DFT results

Pb8Te3SeH8 in C2/m by PET-OMat-S (machine-learned potential) => mean atomic volume 21 Å^3/atom
alpha-BaO8P2Zr by HSE06+BSE => Eb^exc of the direct-exciton ground state 1.353 eV, energy of the lowest optically active exciton 5.047 eV, index of refraction n at a wavelength of 589 nm accounting for electron-hole attraction 1.804
HfO4Ti in P-1, Na_i center by the study of a defect (r2SCAN, against HSE06's band edges, with one trapped carrier's self-interaction removed) => defect formation energy for a midgap Fermi level, minimized over the allowed atomic chemical potentials 1.63 eV, formation energy of interstitial Na at mid-gap, referenced to elemental Na 0.19 eV
InSe3Te in P21/m, electrons by r2SCAN + SOC (remark: The undoped crystal's own electrons and holes change the coefficient by 10 μV/K or more up to 10²⁰ per cm³ at 300 K, up to 10²⁰ at 600 K and up to 10²¹ at 900 K, and the second set's often at heavier doping and lower temperature too. Those values, of which some even have their sign reversed, hang on the overlap, and on giving electrons and holes the same relaxation time. r2SCAN can close a real gap. HSE06 gives these bands no gap) => Seebeck coefficient (1e+18 cm⁻³ doping, 600 K) 12 μV K⁻¹, Seebeck coefficient (1e+19 cm⁻³ doping, 600 K) 12 μV K⁻¹, Seebeck coefficient (1e+20 cm⁻³ doping, 600 K) 8 μV K⁻¹, Seebeck coefficient (1e+21 cm⁻³ doping, 600 K) -12 μV K⁻¹
Cs2In2(Te4O10)(TeO3)2 in P-1, (11-1) surface, ending in O over O (out of CsO2), CsO (out of CsO2) and Te by r²SCAN => energy of occupied surface states above the valence band maximum 0.12 eV, scalar surface stress ½ Tr f (positive if tensile) 0.5 N/m
BiZr in Cmcm by r²SCAN => Zr 4d orbital occupancy per atom 3.1, centre of gravity of the occupied Zr 4d states with respect to the Fermi energy -1.58 eV, Bi 6s orbital occupancy per atom 1.7, centre of gravity of the occupied Bi 6s states with respect to the Fermi energy -11.05 eV, Bi 6p orbital occupancy per atom 3.5, centre of gravity of the occupied Bi 6p states with respect to the Fermi energy -2.78 eV
CaO4W in I41/amd by r²SCAN => electric field gradient Vzz at Ca 3.15 ×10²¹ V/m², EFG asymmetry (Ca) 0.00, magnitude of CQ(Ca) 3.11 MHz, highest zero-field quadrupole resonance frequency of the Ca nuclei 0.667 MHz, electric field gradient Vzz at W -14.3 ×10²¹ V/m², EFG asymmetry (W) 0.00
Ir5O15Sr6 in R32 by r²SCAN => mean atomic volume 14 Å^3/atom
MoSe8W3 in P-6m2, at 300 K by r2SCAN+rVV10 => phonon thermal conductivity 36 W/mK, κ_lat without phonon-isotope scattering 39 W/mK, phonon thermal conductivity for a grain size of 100 nm 15 W/mK, lattice heat diffusivity 20 mm²/s, isochoric heat capacity Cv 1.85 MJ/(m³ K), anharmonic phonon linewidth as a percentage of phonon frequency (weighted by heat capacity) 0.23
LaPd4In8 in I4/mmm by r²SCAN => ρλ product along the least favorable axis 19.3 ×10⁻¹⁶ Ω m²
KDy2CuO4 in P-3m1 by r2SCAN+U => bulk modulus B 103 GPa
MoS8V2W in P-6m2, Mo_V⁰ center, 36-atom cell by rVV10 => DOS within ~0.4 eV of EF 0.313 states/eV per atom, spin polarization ratio near the Fermi energy -14.52 %, total spin moment per cell 2.51 μB, largest on-site spin moment 0.766 μB